Calculated properties

DFT-HSE06 run on Tm(OH)2Cl [P21/m], holes finished: thermoelectric power at 300 K and a carrier density of 1e+18 cm⁻³ = 589 μV/K, thermoelectric power at 300 K and a carrier density of 1e+19 cm⁻³ = 392 μV/K, thermoelectric power at 300 K and a carrier density of 1e+20 cm⁻³ = 204 μV/K, thermoelectric power at 300 K and a carrier density of 1e+21 cm⁻³ = 70 μV/K